Formula; Symmetry; Functional; Result
copper nickel oxide (Cu2NiO3); P-1, #2; r2SCAN+U; "unit cell volume (48 atoms) 477.1 Å³; volume per atom 9.940 Å³"
MgZrIrIn intermetallic; F-43m, #216; r2SCAN+rVV10; cell volume (16 atoms) 284.4 Å³
Gd2S3-type O3Y2; -; PBEsol; "unit cell volume (Z = 4) 250.6 Å³; volume per atom 12.53 Å³"
Nd3Cu3Sb4; I-43d; r2SCAN+rVV10; "unit cell volume 912.4 Å³; number of atoms in the cell 40; volume per atom 22.81 Å³"
francium scandium selenide (FrScSe2); P63/mmc, #194; HSE06; "cell volume 239.6 Å³; number of atoms in the cell 8"
lead mercury manganese chloride (PbHgMnCl6); P-31c, #163; r2SCAN+U+rVV10; "cell volume 476.6 Å³; number of formula units Z 2"
bismuth bromide (BiBr3); P63/m, #176; r2SCAN+D4; "cell volume 274.0 Å³; number of formula units Z 2"
LuCo4Cd intermetallic; F-43m, #216; r2SCAN; unit cell volume (Z = 4) 340.6 Å³
calcium palladium hydride (Ca2Pd2H5); P4/mmm, #123; r2SCAN+rVV10; conventional cell volume (9 atoms) 99.00 Å³
scandium tin chloride (Sc6Sn7Cl32); P-3, #147; r2SCAN+rVV10; cell volume (45 atoms) 1259 Å³
Bi2O8PTa; Cm, #8; PBE; unit cell volume (24 atoms) 302.4 Å³
vanadium chromium germanide (V3Cr3Ge2); R32, #155; PBEsol; cell volume V (hexagonal axes, Z = 3) 293.3 Å³
CSe2; P42/mnm, #136; HSE06+D3; "volume of the conventional unit cell (6 atoms) 214.2 Å³; volume per atom 35.70 Å³"
ordered BiTe0.5S0.5; R3m, #160; PBEsol; "cell volume (hexagonal axes) 331.0 Å³; number of atoms in the cell 12"
yttrium zirconium oxide (Y2Zr3O9); P1, #1; r2SCAN; "unit cell volume 352.2 Å³; number of formula units Z 2; volume per atom 12.58 Å³"
La2Rh intermetallic; Pnma, #62; PBE; "unit cell volume (Z = 4) 342.6 Å³; volume per atom 28.55 Å³"
hexagonal B2Ti; -; SevenNet-l3i5 (machine-learned potential); volume of the unit cell (Z = 1) 25.75 Å³
Al2As3In2N; Amm2, #38; LDA; volume of the unit cell (Z = 2) 337.6 Å³
As2Mg3O2Pb2; I4/mmm, #139; r2SCAN; "unit-cell volume 332.8 Å³; number of atoms in the cell 18"
bismuth ruthenium aluminum oxide (Bi2RuAlO6); Fm-3m, #225; PBEsol; "volume of the conventional unit cell 454.8 Å³; number of atoms in the cell 40; volume per atom 11.37 Å³"
F72In12P11Sb; P-3m1, #164; r2SCAN; "unit cell volume 1458 Å³; number of formula units Z 1"
Bi2GeSeTe3; Imm2, #44; PET-OMat-S (machine-learned potential); "volume of the conventional unit cell 477.2 Å³; number of atoms in the cell 14"
barium tin sulfide (Ba2SnS4); Ama2, #40; r2SCAN+D3(BJ); "volume of the unit cell 840.4 Å³; number of atoms in the cell 28"
calcium bismuth oxide (CaBi2O6); P-31m, #162; LAK; "conventional cell volume (Z = 1) 134.3 Å³; volume per atom 14.93 Å³"
CuAgHgSiTe4; I-4; HSE06; unit cell volume (16 atoms) 477.6 Å³
Mg2IrCu3; R-3m; r2SCAN+rVV10; "cell volume V (hexagonal axes) 257.7 Å³; number of formula units Z 3"
covellite CuS; -; optB88-vdW; "cell volume V 208.0 Å³; number of atoms in the cell 12; volume per atom 17.33 Å³"
antiperovskite AlCLa3; -; PET-OMat-S (machine-learned potential); "unit-cell volume 140.5 Å³; number of formula units Z 1; volume per atom 28.10 Å³"
copper silver bromide (Cu3AgBr4); P-43m, #215; PBEsol; "unit cell volume 187.5 Å³; number of atoms in the cell 8"
calcium iron oxide (CaFe3O5); Cmcm, #63; r2SCAN+U+rVV10; "volume of the unit cell 382.3 Å³; number of formula units Z 4"
cubic CdSe; F-43m, #216; Stillinger-Weber (force field); conventional cell volume (8 atoms) 221.4 Å³
YbHCl; P4/nmm; HSE06; "cell volume V (6 atoms) 102.3 Å³; volume per atom 17.05 Å³"